Simulation summary

crystal & space group & method & result \\
\hline
HfTa & Pm-3m & LAK & unit-cell volume 41.85 Å³; number of atoms in the cell 2; volume per atom 20.93 Å³ \\
GeScGaS4 & I-4m2 & PBE & unit-cell volume (Z = 2) 279.8 Å³; volume per atom 19.98 Å³ \\
Hf2ZrS6 & P-3m1 & r2SCAN+D3(BJ) & unit-cell volume (9 atoms) 202.3 Å³ \\
InGa₃PAs₃ & R3m & r2SCAN & unit-cell volume (hexagonal axes) 564.0 Å³; number of formula units Z 3; volume per atom 23.50 Å³ \\
cubic boron nitride & - & RPBE & unit-cell volume (8 atoms) 48.40 Å³ \\
Ga₃P₂Sb & P3m1 & r2SCAN+D3(BJ) & unit-cell volume (Z = 1) 135.7 Å³; volume per atom 22.61 Å³ \\
Ca₅Te₄Se & C2/m & PBEsol & unit-cell volume 600.5 Å³; number of formula units Z 2 \\
Fe₃ScRh₂O₉ & P6₃/mcm & r2SCAN+U & unit-cell volume 329.4 Å³; number of formula units Z 2; volume per atom 10.98 Å³ \\
Ru₂Cu₄Si & I4/mmm & r2SCAN & unit-cell volume (14 atoms) 169.4 Å³ \\
orthorhombic perovskite calcium zirconate & - & HSE06 & unit-cell volume 256.9 Å³; number of formula units Z 4; volume per atom 12.85 Å³ \\
MgZn2Be2Te5 & C2 & r2SCAN+rVV10 & unit-cell volume (Z = 8) 2129 Å³; volume per atom 26.61 Å³ \\
ZnIn₂PbCl₆ & R3 & HSE06 & unit-cell volume (hexagonal axes) 878.6 Å³; number of formula units Z 3 \\
AgCuZnSnTe₄ & I4̄ & r2SCAN & unit-cell volume (16 atoms) 486.4 Å³ \\
LaPdCuGa₂ & I4̄m2 & r2SCAN & unit-cell volume 191.4 Å³; number of atoms in the cell 10 \\
cubic CsPbF3 & Pm-3m & CHGNet 0.3.0+D3(BJ) (machine-learned potential) & unit-cell volume (5 atoms) 115.0 Å³ \\
Ba₃Bi₂MgO₉ & P3̄m1 & r2SCAN+rVV10 & unit-cell volume (15 atoms) 219.1 Å³ \\
TiNb₃Co₈ & P3m1 & PET-OMat-S (machine-learned potential) & unit-cell volume 150.7 Å³; number of atoms in the cell 12 \\
Ba₈PdTe₅O₂₄ & C2/m & r2SCAN & unit-cell volume (152 atoms) 2313 Å³ \\
ilmenite-type magnesium metastannate & - & rigid-ion Morse (force field) & unit-cell volume (hexagonal axes, 30 atoms) 343.6 Å³ \\
ZrIrAu & Cmcm & r2SCAN & unit-cell volume 214.2 Å³; number of atoms in the cell 12; volume per atom 17.85 Å³ \\
Fe₄Zn & I4/m & r2SCAN & unit-cell volume 121.4 Å³; number of atoms in the cell 10 \\
In₄Al₂NAs₅ & P3m1 & r2SCAN & unit-cell volume 290.6 Å³; number of atoms in the cell 12 \\
SiC & P-6m2 & r2SCAN & unit-cell volume (Z = 8) 167.8 Å³; volume per atom 10.49 Å³ \\
Cd2ZnHgTe4 & Cm & SevenNet-0+D3(BJ) (machine-learned potential) & unit-cell volume 528.7 Å³; number of atoms in the cell 16; volume per atom 33.04 Å³ \\